Computed values

crystal	symmetry	functional	remark	average electron effective mass [m₀]
RbGeB3O7	Pna2_1	r2SCAN meta-GGA	-	0.60
HfZrSeO5	Pm	HSE06+D3	doubtful: the differences between the cells may be largely numerical noise or rounding	0.58